Computed values

Co2Mn (Cmcm) / DFT (r2SCAN) / magnetization M 2.3 μB per atom
BaLi2Te2 (P-3m1) / DFT (r2SCAN) / magnetization M 0.0 μB per atom
Bi5MnLaCa3 (C2/m) / DFT (r2SCAN) / magnetization M 0.0 μB per atom
GdSrSi4N7 (P6_3mc) / DFT (r2SCAN) / magnetization M 0.5 μB per atom
CoRu2Pd (P4/mmm) / DFT (r2SCAN) (remark: doubtful) / magnetization M 0.7 μB per atom
AgNiPt2, slab model of the (11-20) surface, about 8 Å thick, with Au for the outermost Ag / DFT-PBEsol / magnetization M 0.4 μB per atom
Sr2Si5N8 (Pnma) / r2SCAN+rVV10 / magnetization M 0.0 μB per atom
PuSrLiSe3 (P2_1/m) / r2SCAN+rVV10 / magnetization M 0.8 μB per atom
CeKI4 (C2/m) / r2SCAN+rVV10 / magnetization M 0.0 μB per atom
BiMg4CaSrSb3 (P2_1/m) / DFT (r2SCAN) / magnetization M 0.0 μB per atom
Mn2RhTe6 (P21/c) / DFT (r2SCAN) / magnetization M 0.0 μB per atom
V3Nb2As2 (C2/m) / DFT (r2SCAN) / magnetization M 0.1 μB per atom
NaMgCuF6 (P312), (11-20) surface, 10.3 Å film / HISS (remark: doubtful: the run may have ended in a false, metastable or unconverged electronic or spin state) / magnetization M 0.1 μB per atom
PdNiCo4Y6 (I4/mmm), -1.2% uniaxial strain along [100] / HISS / magnetization M 0.2 μB per atom
Hf3Si2C (Cmmm) / DFT (r2SCAN) / magnetization M 0.0 μB per atom
PdTl2KF6 (P2_1/c) / DFT (r2SCAN) / magnetization M 0.0 μB per atom
PdFr2Br5 (P4/mmm) / r2SCAN+rVV10 / magnetization M 0.0 μB per atom
Co2BPSe6 (P21/c) / r2SCAN+rVV10 / magnetization M 0.0 μB per atom
Cr2NiCuO8 (C2/m) / r2SCAN+U / magnetization M 0.0 μB per atom
V6O5F19 (Cm) / r2SCAN+U+rVV10 / magnetization M 0.0 μB per atom
Co9ZrY2 (R-3m) / DFT (r2SCAN) / magnetization M 1.0 μB per atom
GaNiAuTi (F-43m), on the lattice of TiPdNiGa / LDA (VWN) / magnetization M 0.0 μB per atom
Fe2Ca3Si3O12 (Ia-3d) / DFT (r2SCAN) (remark: in its own antiferromagnetic order) / magnetization M 0.0 μB per atom
UK2Br6 (Fm-3m) / MS-PBEl / magnetization M 0.2 μB per atom
Co12Cu3Pd (P-6m2) / DFT (LDA) / magnetization M 1.1 μB per atom
VSn2PtS8 (Cm) / DFT (r2SCAN) / magnetization M 0.1 μB per atom
NpS4Cl4 (C2/m) / r2SCAN+rVV10 / magnetization M 0.3 μB per atom
Sn3Co3MgLi (P-3m1) / DFT (r2SCAN) / magnetization M 0.0 μB per atom
Zn2Rh4FeV (P4/mmm) / DFT (r2SCAN) / magnetization M 0.6 μB per atom
SnZnMn6N2 (P4/mmm), +1% uniaxial strain along [100] / DFT (r2SCAN) / magnetization M 2.1 μB per atom
SnSb2Te3 (P-3m1) / r2SCAN+rVV10 / magnetization M 0.0 μB per atom
Ni4Co5 (I4/mmm) / BEEF-vdW / magnetization M 1.2 μB per atom